Crystal & Symmetry & System & Method & Remark & Result \\
\hline
C9H11N3O2S & Cc & - & r²SCAN+rVV10 & - & V$_{zz}$(S) 21.8 ×10²¹ V/m²; S quadrupolar asymmetry parameter η$_{Q}$ 0.61; absolute value of eQV_zz/h at the sulfur nucleus 36.5 MHz; S NQR frequency ν$_{NQR}$ (highest line) 19.4 MHz \\
TiSbTe4 & Cm & - & r²SCAN+D4 & - & formation energy per atom -0.40 eV/atom \\
K2ThSeS2 & C2/m & Se vacancy, in the growth that favours it most & r²SCAN+rVV10 with HSE06 band edges & further charges may be stable & defect formation energy at the valence band maximum (q = +2) -3.29 eV; defect formation energy at the valence band maximum (q = +1) -1.40 eV; defect formation energy at the valence band maximum (q = 0) 1.61 eV \\
cubic MgNbFeIr & F-43m & - & r²SCAN & - & mean local plus induced spin moment per Fe atom 1.93 μB \\
AgCu2NiCl6 & P-1 & - & r²SCAN+U & - & Ag 4d contribution to N(E$_{F}$) in states per eV per Ag atom 0.34; Cu 3d contribution to N(E$_{F}$) in states per eV per Cu atom 1.37; Ni 3d contribution to N(E$_{F}$) in states per eV per Ni atom 0.039; Cl 3p contribution to N(E$_{F}$) in states per eV per Cl atom 0.32 \\
cubic VW & Pm-3m & - & r²SCAN & - & density 13.53 g/cc; signed distance to the hull of all other phases (positive above) 3 meV/atom; cohesive energy 6.40 eV/atom; density of states at the Fermi level 0.86 per eV per atom \\
R3m MoS$_{2}$ (0001) deposited on R-3m CaCN$_{2}$ (11-20) & - & - & r²SCAN+rVV10 with HSE06 band edges & - & valence band offset (MoS$_{2}$ relative to CaCN$_{2}$) -0.19 eV; conduction band offset (MoS$_{2}$ relative to CaCN$_{2}$) -3.63 eV \\
orthorhombic Ca$_{3}$B$_{2}$N$_{4}$ & Pnnm & point defect Be$_{B}$, Wyck. 8h, x/a = 0.24, y/b = 0.0, z/c = 0.26 & r²SCAN with HSE06 band edges & further charges may be stable & zero-phonon energy for electron capture at a centre of charge 0 2.57 eV; reorganisation energy λ for electron capture by a centre of charge 0 0.70 eV; average phonon energy ⟨ħω⟩ for electron trapping at a defect of charge 0 62 meV; lower limit of the Huang-Rhys parameter for electron capture at q = 0 11.3; classical electron capture barrier for charge state 0 1.23 eV; E$_{em}$ (radiative e⁻ capture, initial charge 0) 1.86 eV \\
ScRu2B3 & Cmcm & - & r²SCAN & - & 400–700 nm absorption cross section per volume of a sphere in water in the small-particle limit 8.0 μm²/μm³; 700–1350 nm absorption cross section per volume of a sphere in water in the small-particle limit 3.2 μm²/μm³ \\
tetragonal SrAmVO$_{4}$ & I4mm & - & r²SCAN+U & - & spectral extent of optical hyperbolicity 0.12 eV; average interband contribution to Im(ε) in the 800–2500 nm range 7.7 \\
rhombohedral Zn$_{3}$AlRhO$_{6}$ & R3m & - & r²SCAN & - & modulus of elasticity in shear 58 GPa; Young's modulus of elasticity 157 GPa \\
BaGdO3 & Imma & - & r²SCAN & - & occupation n_2p per O atom 4.9; occupied O 2p band center relative to the Fermi level -1.55 eV \\
orthorhombic Ti$_{4}$PtNiAl$_{6}$ & Imm2 & (001)-plane biaxial strain: +0.5% & r²SCAN & - & maximum first-shell bond length around titanium 2.942 Å; relative change in the (001) interplanar spacing -0.435 % \\
C16H12N2S3 & P-1 & - & r²SCAN+rVV10 & - & mean Bader charge on carbon atoms 0.07 e; mean Bader charge on hydrogen atoms 0.08 e; mean Bader charge on nitrogen atoms -1.28 e; mean Bader charge on sulfur atoms 0.16 e \\
FeB4 & P42/nmc & - & r²SCAN & - & modulus of elasticity in shear 224 GPa; Young's modulus of elasticity 543 GPa \\
orthorhombic AgPd$_{2}$Pt$_{5}$ & Amm2 & - & PET-OMAD-S (machine-learned potential) & - & incompressibility 225 GPa \\
Al (111)/PbWO$_{4}$ (101) (scheelite structure) stack & - & - & r²SCAN+rVV10 & this method failed its lab check & ideal work of separation (W$_{sep}$) 0.58 J/m²; W$_{ad}$ (capped at 2γ_metal) 0.58 J/m²; Young–Dupré contact angle 116 deg \\
Cr$_{2}$AlC MAX phase & - & point defect Re$_{Al}$, substituted fraction x = 1/8 & HSE06 & doubtful: it includes the strain energy of another functional's geometry & ΔE$_{sub}$ -2.52 eV \\
I4/mcm Hf$_{2}$Si (101) on a F-43m ZnS (110) substrate & - & - & r²SCAN+rVV10 & this method failed a lab check: work of separation & separation work 2.05 J/m² \\
rhombohedral La$_{3}$Pt$_{2}$(10-11) slab & R-3 & - & r²SCAN & - & E$_{vac}$ − E$_{F}$ 2.91 eV \\
Fm-3m Pt (111) on a Pm-3m HoTl (100) substrate, coincidence cell 4 & - & - & r²SCAN+rVV10 & - & separation work 5.10 J/m²; smallest cross-interface atomic separation 2.59 Å; contact potential difference V$_{CPD}$ 2.36 eV \\
orthorhombic Sc$_{2}$NiRhAl$_{4}$ & Amm2 & - & r²SCAN & - & density of states at the Fermi energy 0.57 per eV per atom \\
hexagonal Zr$_{3}$Rh$_{2}$Sn$_{3}$ & P-62m & - & r²SCAN & - & 400–700 nm absorption cross section per volume of a sphere in water in the small-particle limit 12 μm²/μm³; 700–1350 nm absorption cross section per volume of a sphere in water in the small-particle limit 4.3 μm²/μm³ \\
non-crystalline Si$_{47}$N$_{43}$O$_{10}$ (mass density 2.589 g cm⁻³) & - & - & r²SCAN+rVV10 & a learned potential made the glass & harmonic vibrational heat capacity per unit mass at 100 K 0.190 J g⁻¹ K⁻¹; harmonic vibrational heat capacity per unit mass at 150 K 0.349 J g⁻¹ K⁻¹; harmonic vibrational heat capacity per unit mass at 200 K 0.491 J g⁻¹ K⁻¹; harmonic vibrational heat capacity per unit mass at 250 K 0.613 J g⁻¹ K⁻¹; harmonic vibrational heat capacity per unit mass at 300 K 0.714 J g⁻¹ K⁻¹; harmonic vibrational heat capacity per unit mass at 400 K 0.860 J g⁻¹ K⁻¹ \\